First-principles data

| Formula | Symmetry | Method | Bulk modulus B_0 [GPa] |
|---|---|---|---|
| AlB5N6 | P31m, #157 | DFT-PBEsol | 341 |
| YScGe | I4/mmm, #139 | DFT-r2SCAN | 77 |